Simulation summary

formula & symmetry & functional & low-frequency dielectric constant \\
\hline
orthorhombic Cs$_{4}$Na$_{2}$Li$_{2}$TeSe$_{3}$ & Fmm2, no. 42 & PBEsol & 11 \\
monoclinic Mg$_{2}$Sn$_{2}$As$_{3}$P & C2, no. 5 & r2SCAN and r2SCAN+rVV10 & 12 \\
tetragonal ZnInGaTe$_{4}$ & I$\bar{4}$, no. 82 & r2SCAN and r2SCAN+rVV10 & 12 \\
monoclinic Be$_{2}$Zn$_{2}$SeS$_{3}$ & C2, no. 5 & PBEsol & 9 \\